r2SCAN+rVV10 run on In2Ta3HS6 (#165) finished: M_tot per f.u. = 0.00 μB
r2SCAN+rVV10 run on 3R-gallium selenide finished: magnetic moment = 0.00 μB per formula unit